- Ag3 Cu4 [I4/mmm, No. 139]: WC density of states N(E) averaged over approximately EF ± 0.2 eV 0.307 states/eV per atom
- LaIrAl2 [Cmcm], (001) surface, 14.6 Å film: EV93 density of states N(E) averaged over approximately EF ± 0.2 eV 0.639 states/eV per atom
- In4GaTe4Se [Imm2], (100) surface, 8.5 Å film: DFT (PBEsol) density of states N(E) averaged over approximately EF ± 0.2 eV 0.441 states/eV per atom
- Pd1 Si2 V2 [P4/mbm, No. 127], under biaxial strain of -0.75% in the (001) plane: DFT (r2SCAN) density of states N(E) averaged over approximately EF ± 0.2 eV 0.834 states/eV per atom, total energy per atom referenced to zero strain 1.416 meV per atom, mean in-plane stress σ∥ (positive = tensile) -2.216 GPa
- Cu1 Ga1 Ir1 Pd1 [F-43m, No. 216]: SOGGA density of states N(E) averaged over approximately EF ± 0.2 eV 0.357 states/eV per atom, mean carrier speed at the Fermi energy 5.589 10⁵ m/s, G_Hill 76.64 GPa, Young's modulus (Voigt–Reuss–Hill average) 206.8 GPa, C11 278.8 GPa, C12 203.8 GPa
- Co4 Hf1 Pt1 [F-43m, No. 216]: DFT-LDA density of states N(E) averaged over approximately EF ± 0.2 eV 1.500 states/eV per atom, spin polarization P close to the Fermi level -77.07 %, largest local spin magnetic moment μ_spin 1.450 μB
- Al [P6/mmm, No. 191]: DFT (r2SCAN) density of states N(E) averaged over approximately EF ± 0.2 eV 0.477 states/eV per atom
- Co1 Ni1 Sb4 W2 [P-3m1, No. 164]: hybrid DFT (HSE06) density of states N(E) averaged over approximately EF ± 0.2 eV 0.293 states/eV per atom, G_Hill 81.57 GPa, Young's modulus (Voigt–Reuss–Hill average) 208.2 GPa, C11 224.7 GPa, C12 105.9 GPa, C13 120.6 GPa